DFT results

PBEsol+DMFT at 600 K with a fixed double counting gives spinel NiCo2S4 a magnetic ions' share of the states at the poorer edge of the gap by DMFT, taken as 0 if there is no gap or a wide band sets it of 0.0 % and an electronic heat capacity coefficient by DMFT of 9.8 mJ/(mol K²).

PBEsol+DMFT at 600 K gives La3Ti2O7 (#139) (double counting: following, kelvin: 600) a magnetic ions' share of the states at the poorer edge of the gap by DMFT, taken as 0 if there is no gap or a wide band sets it of 0.0 % and an electronic heat capacity coefficient by DMFT of 18 mJ/(mol K²).

PBEsol+DMFT at 600 K gives cubic spinel LiRh2O4 (double counting: following, kelvin: 600) a magnetic ions' share of the states at the poorer edge of the gap by DMFT, taken as 0 if there is no gap or a wide band sets it of 0.0 % and an electronic heat capacity coefficient by DMFT of 29.4 mJ/(mol K²).

PBEsol+DMFT at 600 K predicts that NaLaRu2O6 (#155) (double counting: following, kelvin: 600) has a magnetic ions' share of the states at the poorer edge of the gap by DMFT, taken as 0 if there is no gap or a wide band sets it of 0.0 % and an electronic heat capacity coefficient by DMFT of 45 mJ/(mol K²).

PBEsol+DMFT at 600 K gives LiRuO2 (#58) a magnetic ions' share of the states at the poorer edge of the gap by DMFT, taken as 0 if there is no gap or a wide band sets it of 0.0 % and an electronic heat capacity coefficient by DMFT of 8.4 mJ/(mol K²).

PBEsol+DMFT at 600 K gives Co3V2O10 (#166) (double counting: following, kelvin: 600) a magnetic ions' share of the states at the poorer edge of the gap by DMFT, taken as 0 if there is no gap or a wide band sets it of 0.0 % and an electronic heat capacity coefficient by DMFT of 46 mJ/(mol K²).

PBEsol+DMFT at 600 K predicts that K3Mn2O8 (#166) has a magnetic ions' share of the states at the poorer edge of the gap by DMFT, taken as 0 if there is no gap or a wide band sets it of 0.0 % and an electronic heat capacity coefficient by DMFT of 46 mJ/(mol K²).

PBEsol+DMFT at 600 K gives PbPd3O6 (#65) a magnetic ions' share of the states at the poorer edge of the gap by DMFT, taken as 0 if there is no gap or a wide band sets it of 0.0 % and an electronic heat capacity coefficient by DMFT of 20 mJ/(mol K²).